DFT results

## Cu5Au6Al in No. 10
DFT-r2SCAN results
absorption of a small sphere in water (400 to 700 nm): 28 μm²/μm³
absorption of a small sphere in water (700 to 1350 nm): 1.6 μm²/μm³

## Sr3Ir2Sn4 in No. 12
DFT-r2SCAN results
absorption of a small sphere in water (400 to 700 nm): 17 μm²/μm³
absorption of a small sphere in water (700 to 1350 nm): 7.0 μm²/μm³

## MgRh3Ge7 in No. 167
DFT-r2SCAN results
absorption of a small sphere in water (400 to 700 nm): 10 μm²/μm³
absorption of a small sphere in water (700 to 1350 nm): 3.9 μm²/μm³

## Ti3Rh in No. 71
DFT-r2SCAN results
absorption of a small sphere in water (400 to 700 nm): 14 μm²/μm³
absorption of a small sphere in water (700 to 1350 nm): 3.5 μm²/μm³

## La4Pd3Ga in Pmm2
DFT-r2SCAN results
absorption of a small sphere in water (400 to 700 nm): 21 μm²/μm³
absorption of a small sphere in water (700 to 1350 nm): 6.3 μm²/μm³

## CaPt6B3 in Cm
DFT-r2SCAN results
absorption of a small sphere in water (400 to 700 nm): 16 μm²/μm³
absorption of a small sphere in water (700 to 1350 nm): 4.3 μm²/μm³

## CaMnPdAs2 in No. 119
DFT-r2SCAN results
absorption of a small sphere in water (400 to 700 nm): 16 μm²/μm³
absorption of a small sphere in water (700 to 1350 nm): 7.1 μm²/μm³

## Li3Au in No. 225
DFT-r2SCAN results
absorption of a small sphere in water (400 to 700 nm): 39 μm²/μm³
absorption of a small sphere in water (700 to 1350 nm): 1.8 μm²/μm³